Simulation summary

Ta5B2P (I4/mcm); r²SCAN; field gradient Vzz (B): 0.66 ×10²¹ V/m²; field gradient's asymmetry (B): 0.42; quadrupole coupling size (B): 0.646 MHz; highest NQR line (B): 0.333 MHz; field gradient Vzz (P): 2.93 ×10²¹ V/m²; field gradient's asymmetry (P): 0.00
Cs2CoPd2Se4 (Fmmm); r2SCAN+rVV10; field gradient Vzz (Cs): -5.90 ×10²¹ V/m²; field gradient's asymmetry (Cs): 0.33; quadrupole coupling size (Cs): 0.490 MHz; highest NQR line (Cs): 0.104 MHz; field gradient Vzz (Co): 11.3 ×10²¹ V/m²; field gradient's asymmetry (Co): 0.67
C15H18Cl2S2 (C2/c); r2SCAN+rVV10; field gradient Vzz (S): 15.5 ×10²¹ V/m²; field gradient's asymmetry (S): 0.52; quadrupole coupling size (S): 26.1 MHz; highest NQR line (S): 13.6 MHz; field gradient Vzz (Cl): 33.4 ×10²¹ V/m²; field gradient's asymmetry (Cl): 0.02
CaLaPd4Ge2 (P-6m2); r²SCAN; field gradient Vzz (Ca): -2.02 ×10²¹ V/m²; field gradient's asymmetry (Ca): 0.00; quadrupole coupling size (Ca): 1.99 MHz; highest NQR line (Ca): 0.427 MHz; field gradient Vzz (La): -12.7 ×10²¹ V/m²; field gradient's asymmetry (La): 0.00
Na3Mn2Cl8 (C2/m); r2SCAN+U+rVV10; field gradient Vzz (Mn): -1.53 ×10²¹ V/m²; field gradient's asymmetry (Mn): 0.60; quadrupole coupling size (Mn): 12.2 MHz; highest NQR line (Mn): 3.45 MHz
Y2Ni2Pt5Al (P4/mbm); r²SCAN; field gradient Vzz (Y): -3.78 ×10²¹ V/m²; field gradient's asymmetry (Y): 0.36; field gradient Vzz (Ni): 3.23 ×10²¹ V/m²; quadrupole coupling size (Ni): 12.6 MHz; highest NQR line (Ni): 6.36 MHz
K4MgBr6 (R-3c); r2SCAN+rVV10; field gradient Vzz (Mg): -0.024 ×10²¹ V/m²; field gradient's asymmetry (Mg): 0.00; quadrupole coupling size (Mg): 0.115 MHz; highest NQR line (Mg): 0.034 MHz; field gradient Vzz (Br): 9.02 ×10²¹ V/m²; field gradient's asymmetry (Br): 0.30
Ag3Ni2PtO6 (C2/m); r2SCAN+U; field gradient Vzz (Ni): 0.47 ×10²¹ V/m²; field gradient's asymmetry (Ni): 0.24; quadrupole coupling size (Ni): 1.82 MHz; highest NQR line (Ni): 0.920 MHz
Mn2CoRu (Imm2); r²SCAN; field gradient Vzz (Co): -1.40 ×10²¹ V/m²; field gradient's asymmetry (Co): 0.29; quadrupole coupling size (Co): 14.2 MHz; highest NQR line (Co): 3.01 MHz; field gradient Vzz (Ru): -2.30 ×10²¹ V/m²; field gradient's asymmetry (Ru): 0.58
Hf6InAl (P4/mmm); r²SCAN; field gradient Vzz (In): 1.37 ×10²¹ V/m²; field gradient's asymmetry (In): 0.00; quadrupole coupling size (In): 25.6 MHz; highest NQR line (In): 4.26 MHz; field gradient Vzz (Al): -0.26 ×10²¹ V/m²; field gradient's asymmetry (Al): 0.00
ZrPt5As (P4/mmm); r²SCAN; field gradient Vzz (Zr): -0.64 ×10²¹ V/m²; field gradient's asymmetry (Zr): 0.00; quadrupole coupling size (Zr): 2.74 MHz; highest NQR line (Zr): 0.822 MHz; field gradient Vzz (As): 4.19 ×10²¹ V/m²; field gradient's asymmetry (As): 0.00
InF (Pnma); r2SCAN+rVV10; field gradient Vzz (In): -11.0 ×10²¹ V/m²; field gradient's asymmetry (In): 0.37; quadrupole coupling size (In): 206 MHz; highest NQR line (In): 34.0 MHz; field gradient Vzz (F): -4.38 ×10²¹ V/m²; field gradient's asymmetry (F): 0.49
WRuPt4 (C2/m); r²SCAN; field gradient Vzz (W): 4.84 ×10²¹ V/m²; field gradient's asymmetry (W): 0.73; field gradient Vzz (Ru): -2.40 ×10²¹ V/m²; quadrupole coupling size (Ru): 26.6 MHz; highest NQR line (Ru): 7.55 MHz
SrYAgSe3 (C2/m); r2SCAN+rVV10; field gradient Vzz (Ag): -4.97 ×10²¹ V/m²; field gradient's asymmetry (Ag): 0.25; field gradient Vzz (Sr): 2.63 ×10²¹ V/m²; field gradient's asymmetry (Sr): 0.26; quadrupole coupling size (Sr): 19.4 MHz; highest NQR line (Sr): 3.21 MHz
Fe2Pt8In (C2/m); r²SCAN; field gradient Vzz (Fe): -1.19 ×10²¹ V/m²; field gradient Vzz (In): -5.82 ×10²¹ V/m²; field gradient's asymmetry (In): 0.16; quadrupole coupling size (In): 109 MHz; highest NQR line (In): 18.1 MHz
Na2Ba3Cr4F20 (P21/c); r2SCAN+U; field gradient Vzz (Na): 1.27 ×10²¹ V/m²; field gradient's asymmetry (Na): 0.60; quadrupole coupling size (Na): 3.19 MHz; highest NQR line (Na): 1.69 MHz
TaNbMo (Fmm2); r²SCAN; field gradient Vzz (Ta): -4.04 ×10²¹ V/m²; field gradient's asymmetry (Ta): 0.74; quadrupole coupling size (Ta): 310 MHz; highest NQR line (Ta): 62.5 MHz; field gradient Vzz (Nb): -1.37 ×10²¹ V/m²; field gradient's asymmetry (Nb): 0.67
Zr4GeP (P4/mcc); r²SCAN; field gradient Vzz (Zr): 1.36 ×10²¹ V/m²; field gradient's asymmetry (Zr): 0.97; quadrupole coupling size (Zr): 5.80 MHz; highest NQR line (Zr): 1.54 MHz; field gradient Vzz (Ge): 13.2 ×10²¹ V/m²; field gradient's asymmetry (Ge): 0.00
C12H9ClN4Pt (C2/c); r2SCAN+rVV10; field gradient Vzz (Cl): 12.4 ×10²¹ V/m²; field gradient's asymmetry (Cl): 0.20; quadrupole coupling size (Cl): 24.5 MHz; highest NQR line (Cl): 12.3 MHz
BaTm2Se4 (Pnma); r2SCAN+rVV10; field gradient Vzz (Ba): 3.51 ×10²¹ V/m²; field gradient's asymmetry (Ba): 0.50; quadrupole coupling size (Ba): 20.0 MHz; highest NQR line (Ba): 10.4 MHz
LaB2O4F (Pbca); r²SCAN; field gradient Vzz (La): 11.0 ×10²¹ V/m²; field gradient's asymmetry (La): 0.51; quadrupole coupling size (La): 54.9 MHz; highest NQR line (La): 11.4 MHz; field gradient Vzz (F): -2.08 ×10²¹ V/m²; field gradient's asymmetry (F): 0.38
La6Au2N (P21/c); r²SCAN; field gradient Vzz (N): 0.56 ×10²¹ V/m²; field gradient's asymmetry (N): 0.23; quadrupole coupling size (N): 0.279 MHz; highest NQR line (N): 0.226 MHz
MgZn2Rh3O8 (R-3m); r²SCAN; field gradient Vzz (Mg): 0.12 ×10²¹ V/m²; field gradient's asymmetry (Mg): 0.00; quadrupole coupling size (Mg): 0.584 MHz; highest NQR line (Mg): 0.175 MHz; field gradient Vzz (Zn): 2.02 ×10²¹ V/m²; field gradient's asymmetry (Zn): 0.00
BaSrIrGe (R3m); r2SCAN+rVV10; field gradient Vzz (Ba): -10.0 ×10²¹ V/m²; field gradient's asymmetry (Ba): 0.00; quadrupole coupling size (Ba): 57.3 MHz; highest NQR line (Ba): 28.7 MHz; field gradient Vzz (Sr): -1.94 ×10²¹ V/m²; field gradient's asymmetry (Sr): 0.00
MnRh6Ir (P4/mmm); r²SCAN; field gradient Vzz (Mn): -0.65 ×10²¹ V/m²; field gradient's asymmetry (Mn): 0.77; quadrupole coupling size (Mn): 5.16 MHz; highest NQR line (Mn): 1.42 MHz
Ti8NiSn2 (Cm); r²SCAN; field gradient Vzz (Ni): 8.65 ×10²¹ V/m²; field gradient's asymmetry (Ni): 0.29; quadrupole coupling size (Ni): 33.9 MHz; highest NQR line (Ni): 17.2 MHz
Gd2Pd2Cd (P4/mbm); r²SCAN; field gradient Vzz (Gd): 6.08 ×10²¹ V/m²; field gradient's asymmetry (Gd): 0.03; quadrupole coupling size (Gd): 187 MHz; highest NQR line (Gd): 93.3 MHz; field gradient Vzz (Pd): 9.29 ×10²¹ V/m²; field gradient's asymmetry (Pd): 0.54
Sr2AuZn3Sn4 (P-4m2); r²SCAN; field gradient Vzz (Sr): 1.14 ×10²¹ V/m²; field gradient's asymmetry (Sr): 0.78; quadrupole coupling size (Sr): 8.38 MHz; highest NQR line (Sr): 1.32 MHz
KNa2Sn2Cl7 (Imm2); r2SCAN+rVV10; field gradient Vzz (K): 0.69 ×10²¹ V/m²; field gradient's asymmetry (K): 0.11; quadrupole coupling size (K): 1.00 MHz; highest NQR line (K): 0.502 MHz; field gradient Vzz (Na): 0.27 ×10²¹ V/m²; field gradient's asymmetry (Na): 0.47
HfTiPdAg (P4mm); r²SCAN; field gradient Vzz (Hf): 9.36 ×10²¹ V/m²; field gradient's asymmetry (Hf): 0.00; quadrupole coupling size (Hf): 763 MHz; highest NQR line (Hf): 163 MHz; field gradient Vzz (Ti): 1.83 ×10²¹ V/m²; field gradient's asymmetry (Ti): 0.00
Y5Rh2Cu (I4/mcm); r²SCAN; field gradient Vzz (Rh): -6.17 ×10²¹ V/m²; field gradient's asymmetry (Rh): 0.32; field gradient Vzz (Cu): -0.06 ×10²¹ V/m²; field gradient's asymmetry (Cu): 0.00; quadrupole coupling size (Cu): 0.340 MHz; highest NQR line (Cu): 0.170 MHz
Li3Tl3CdI8 (R-3m); r2SCAN+rVV10; field gradient Vzz (Li): 0.00 ×10²¹ V/m²; field gradient Vzz (Tl): -6.39 ×10²¹ V/m²; field gradient's asymmetry (Tl): 0.08; field gradient Vzz (Cd): 0.72 ×10²¹ V/m²; field gradient's asymmetry (Cd): 0.00